When SrRuGe3 (I4mm) is calculated with r2SCAN+SOC, the unit cell volume is 203.1 Å³ and the number of formula units Z is 2.